At the r2SCAN level, La2Ni4InP3 in P-4m2 shows an E above hull of 116 meV atom⁻¹, a cohesive energy of 4.78 eV per atom, a density of states at the Fermi level of 0.47 per eV per atom, a bare Sommerfeld coefficient of 11.1 mJ/(mol K²) and a density ρ of 7.28 g/cm³.
At the r2SCAN level, CaPdZn in Pnma shows an E above hull of 0.0 meV atom⁻¹, a cohesive energy of 3.20 eV per atom, a density of states at the Fermi level of 0.35 per eV per atom, a bare Sommerfeld coefficient of 2.46 mJ/(mol K²) and a density ρ of 5.88 g/cm³.
At the r2SCAN level, ScRhCuIn in F-43m shows an E above hull of 88 meV atom⁻¹, a cohesive energy of 4.51 eV per atom, a density of states at the Fermi level of 0.53 per eV per atom, a bare Sommerfeld coefficient of 5.00 mJ/(mol K²) and a density ρ of 8.25 g/cm³.
According to r2SCAN, Ca6Co2Sn7 in C2/m has an E above hull of 61 meV atom⁻¹, a cohesive energy of 3.53 eV per atom, a density of states at the Fermi level of 0.26 per eV per atom, a bare Sommerfeld coefficient of 9.0 mJ/(mol K²), a density ρ of 4.95 g/cm³ and a formation energy E_f calculated with spin–orbit coupling (SOC) of -0.549 eV per atom.
According to r2SCAN, Sc3Ag2Al2 in Cmmm has an E above hull of 99 meV atom⁻¹, a cohesive energy of 3.87 eV per atom, a density of states at the Fermi level of 0.77 per eV per atom, a bare Sommerfeld coefficient of 12.74 mJ/(mol K²) and a density ρ of 4.96 g/cm³.
According to r2SCAN, V2Ir3Ga in P4/mmm has an E above hull of 23 meV atom⁻¹, a cohesive energy of 6.14 eV per atom, a density of states at the Fermi level of 0.58 per eV per atom, a bare Sommerfeld coefficient of 8.22 mJ/(mol K²), a density ρ of 15.01 g/cm³ and a formation energy E_f calculated with spin–orbit coupling (SOC) of -0.539 eV per atom.
At the r2SCAN level, NbWMo4 in Cmmm shows an E above hull of 0.0 meV atom⁻¹, a cohesive energy of 6.23 eV per atom, a density of states at the Fermi level of 0.46 per eV per atom, a bare Sommerfeld coefficient of 6.54 mJ/(mol K²), a density ρ of 11.42 g/cm³ and a formation energy E_f calculated with spin–orbit coupling (SOC) of -0.068 eV per atom.
At the r2SCAN level, Ca3Pd2Ag in Cmmm shows an E above hull of 23 meV atom⁻¹, a cohesive energy of 3.43 eV per atom, a density of states at the Fermi level of 0.28 per eV per atom, a bare Sommerfeld coefficient of 3.96 mJ/(mol K²) and a density ρ of 5.39 g/cm³.
According to r2SCAN, MnCu6Zn in C2/m has an E above hull of 9 meV atom⁻¹, a cohesive energy of 3.56 eV per atom, a density of states at the Fermi level of 0.28 per eV per atom, a bare Sommerfeld coefficient of 5.20 mJ/(mol K²) and a density ρ of 8.62 g/cm³.
At the r2SCAN level, La2Pd4Sn3Si in P-4m2 shows an E above hull of 50 meV atom⁻¹, a cohesive energy of 4.71 eV per atom, a density of states at the Fermi level of 0.54 per eV per atom, a bare Sommerfeld coefficient of 12.8 mJ/(mol K²), a density ρ of 8.31 g/cm³ and a formation energy E_f calculated with spin–orbit coupling (SOC) of -0.833 eV per atom.
At the r2SCAN level, LaAg2Al2 in P4/nmm shows an E above hull of 25 meV atom⁻¹, a cohesive energy of 3.75 eV per atom, a density of states at the Fermi level of 0.61 per eV per atom, a bare Sommerfeld coefficient of 7.15 mJ/(mol K²) and a density ρ of 6.36 g/cm³.
At the r2SCAN level, Ta8Mo in I4/mmm shows an E above hull of 17 meV atom⁻¹, a cohesive energy of 7.74 eV per atom, a density of states at the Fermi level of 1.11 per eV per atom, a bare Sommerfeld coefficient of 23.58 mJ/(mol K²), a density ρ of 16.06 g/cm³ and a formation energy E_f calculated with spin–orbit coupling (SOC) of -0.046 eV per atom.
At the r2SCAN level, Ta4WMo3 in Pmmm shows an E above hull of 7 meV atom⁻¹, a cohesive energy of 7.26 eV per atom, a density of states at the Fermi level of 0.67 per eV per atom, a bare Sommerfeld coefficient of 12.72 mJ/(mol K²), a density ρ of 14.88 g/cm³ and a formation energy E_f calculated with spin–orbit coupling (SOC) of -0.176 eV per atom.
According to r2SCAN, CaAu4Al4 in P42/nmc has an E above hull of 73 meV atom⁻¹, a cohesive energy of 3.88 eV per atom, a density of states at the Fermi level of 0.32 per eV per atom, a bare Sommerfeld coefficient of 6.84 mJ/(mol K²), a density ρ of 8.98 g/cm³ and a formation energy E_f calculated with spin–orbit coupling (SOC) of -0.557 eV per atom.
According to r2SCAN, La6Ru2Au in C2/m has an E above hull of 57 meV atom⁻¹, a cohesive energy of 4.78 eV per atom, a density of states at the Fermi level of 0.90 per eV per atom, a bare Sommerfeld coefficient of 18.99 mJ/(mol K²), a density ρ of 8.07 g/cm³ and a formation energy E_f calculated with spin–orbit coupling (SOC) of -0.384 eV per atom.
At the r2SCAN level, LaRh2Zn2 in I4/mmm shows an E above hull of 76 meV atom⁻¹, a cohesive energy of 4.14 eV per atom, a density of states at the Fermi level of 0.35 per eV per atom, a bare Sommerfeld coefficient of 4.10 mJ/(mol K²) and a density ρ of 8.57 g/cm³.
According to r2SCAN, ScZrPSe in R3m has an E above hull of 74 meV atom⁻¹, a cohesive energy of 5.55 eV per atom, a density of states at the Fermi level of 0.27 per eV per atom, a bare Sommerfeld coefficient of 2.52 mJ/(mol K²) and a density ρ of 5.18 g/cm³.
At the r2SCAN level, Y2Ir2Zn3 in C2/m shows an E above hull of 25 meV atom⁻¹, a cohesive energy of 4.49 eV per atom, a density of states at the Fermi level of 0.46 per eV per atom, a bare Sommerfeld coefficient of 7.63 mJ/(mol K²), a density ρ of 9.73 g/cm³ and a formation energy E_f calculated with spin–orbit coupling (SOC) of -0.638 eV per atom.
At the r2SCAN level, TiPt2Zn in I4/mmm shows an E above hull of 0.0 meV atom⁻¹, a cohesive energy of 5.29 eV per atom, a density of states at the Fermi level of 0.15 per eV per atom, a bare Sommerfeld coefficient of 1.40 mJ/(mol K²), a density ρ of 14.26 g/cm³ and a formation energy E_f calculated with spin–orbit coupling (SOC) of -0.889 eV per atom.
According to r2SCAN, Y4Ni4Bi3Sb5 in P-4m2 has an E above hull of 67 meV atom⁻¹, a cohesive energy of 4.11 eV per atom, a density of states at the Fermi level of 0.51 per eV per atom, a bare Sommerfeld coefficient of 19.0 mJ/(mol K²), a density ρ of 8.24 g/cm³ and a formation energy E_f calculated with spin–orbit coupling (SOC) of -0.688 eV per atom.
At the r2SCAN level, Ca12AuZn6 in Im-3 shows an E above hull of 72 meV atom⁻¹, a cohesive energy of 2.15 eV per atom, a density of states at the Fermi level of 0.73 per eV per atom, a bare Sommerfeld coefficient of 32.5 mJ/(mol K²), a density ρ of 3.17 g/cm³ and a formation energy E_f calculated with spin–orbit coupling (SOC) of -0.195 eV per atom.
At the r2SCAN level, YIrGe in P4/nmm shows an E above hull of 88 meV atom⁻¹, a cohesive energy of 5.97 eV per atom, a density of states at the Fermi level of 0.40 per eV per atom, a bare Sommerfeld coefficient of 2.82 mJ/(mol K²), a density ρ of 10 g/cm³ and a formation energy E_f calculated with spin–orbit coupling (SOC) of -0.917 eV per atom.
At the r2SCAN level, La6Ir2O in P21/c shows an E above hull of 30 meV atom⁻¹, a cohesive energy of 5.65 eV per atom, a density of states at the Fermi level of 0.74 per eV per atom, a bare Sommerfeld coefficient of 15.75 mJ/(mol K²), a density ρ of 8.21 g/cm³ and a formation energy E_f calculated with spin–orbit coupling (SOC) of -1.118 eV per atom.
According to r2SCAN, HfIrGe in P-62m has an E above hull of 9 meV atom⁻¹, a cohesive energy of 6.67 eV per atom, a density of states at the Fermi level of 0.52 per eV per atom, a bare Sommerfeld coefficient of 3.72 mJ/(mol K²), a density ρ of 14.99 g/cm³ and a formation energy E_f calculated with spin–orbit coupling (SOC) of -0.880 eV per atom.
At the r2SCAN level, Zr2MnFe3 in P63/mmc shows an E above hull of 23 meV atom⁻¹, a cohesive energy of 4.94 eV per atom, a density of states at the Fermi level of 0.38 per eV per atom, a bare Sommerfeld coefficient of 5.40 mJ/(mol K²) and a density ρ of 7.34 g/cm³.
At the r2SCAN level, La2Ni9Sb in Cmmm shows an E above hull of 70 meV atom⁻¹, a cohesive energy of 4.66 eV per atom, a density of states at the Fermi level of 0.65 per eV per atom, a bare Sommerfeld coefficient of 18.2 mJ/(mol K²), a density ρ of 8.65 g/cm³ and a formation energy E_f calculated with spin–orbit coupling (SOC) of -0.304 eV per atom.
According to r2SCAN+rVV10, PdVS2 in Ibam has an E above hull of 156 meV atom⁻¹, a cohesive energy of 4.66 eV per atom, a density of states at the Fermi level of 0.016 per eV per atom, a bare Sommerfeld coefficient of 0.16 mJ/(mol K²) and a density ρ of 4.78 g/cm³.
According to r2SCAN, Ag5Au6Sn in Immm has an E above hull of 32 meV atom⁻¹, a cohesive energy of 3.23 eV per atom, a density of states at the Fermi level of 0.28 per eV per atom, a bare Sommerfeld coefficient of 7.9 mJ/(mol K²), a density ρ of 14.26 g/cm³ and a formation energy E_f calculated with spin–orbit coupling (SOC) of -0.051 eV per atom.
At the r2SCAN level, TaIrB3 in Cmcm shows an E above hull of 91 meV atom⁻¹, a cohesive energy of 7.21 eV per atom, a density of states at the Fermi level of 0.24 per eV per atom, a bare Sommerfeld coefficient of 2.75 mJ/(mol K²), a density ρ of 14.13 g/cm³ and a formation energy E_f calculated with spin–orbit coupling (SOC) of -0.465 eV per atom.
At the r2SCAN level, V3WRh6 in P21/m shows an E above hull of 42 meV atom⁻¹, a cohesive energy of 5.81 eV per atom, a density of states at the Fermi level of 0.80 per eV per atom, a bare Sommerfeld coefficient of 18.9 mJ/(mol K²), a density ρ of 11.51 g/cm³ and a formation energy E_f calculated with spin–orbit coupling (SOC) of -0.341 eV per atom.
At the r2SCAN+rVV10 level, Ac3N3Br in R-3 shows an E above hull of 95 meV atom⁻¹, a cohesive energy of 5.37 eV per atom, a density of states at the Fermi level of 0.31 per eV per atom, a bare Sommerfeld coefficient of 5.18 mJ/(mol K²), a density ρ of 7.22 g/cm³ and a formation energy E_f calculated with spin–orbit coupling (SOC) of -1.468 eV per atom.
At the r2SCAN+rVV10 level, Y6GeSb3Se2 in C2/m shows an E above hull of 15 meV atom⁻¹, a cohesive energy of 5.27 eV per atom, a density of states at the Fermi level of 0.19 per eV per atom, a bare Sommerfeld coefficient of 5.3 mJ/(mol K²), a density ρ of 5.80 g/cm³ and a formation energy E_f calculated with spin–orbit coupling (SOC) of -1.610 eV per atom.